First-principles data

At the DFT (r2SCAN) level, MgAg2Au9 [P4/mmm, #123] shows a bandgap calculated with spin–orbit coupling (SOC) of 0.00 eV.
At the DFT (r2SCAN) level, amorphous Ge25As27Te48 (at.%) (remark: a learned potential made the glass) shows a static dielectric constant of 18.560.
According to DFT (r2SCAN), Nb5Pt3O [P63/mcm, #193] has a reflectivity (450 nm) of 51 %, a reflectivity (550 nm) of 57 %, a reflectivity (633 nm) of 56 % and a reflectivity (650 nm) of 56 %.
At the DFT (r2SCAN) level, LaMn2B2 [I4/mmm, #139] shows a magnetic moment per atom of 0.89 μB/atom.